Computed values

Crystal & Space group & Method & Maximum local magnetic moment [Bohr magnetons] & Spontaneous magnetization [T] & Absolute spin polarisation at the Fermi level [%] & Energy change from FM to the most stable non-FM ordering [meV per magnetic atom] \\
\hline
ScTiH6 & R-3m & DFT (r2SCAN) & 0.69 & 0.27 & 71 & 46 \\